[MACE-MPA-0+D3(BJ) (machine-learned potential)] chalcopyrite CuGaSe2 [I-42d]: cell volume V (Z = 4) = 348.3 Å³
[r²SCAN] Dy3CuSnS7 [P63]: unit-cell volume = 510.0 Å³, number of atoms in the cell = 24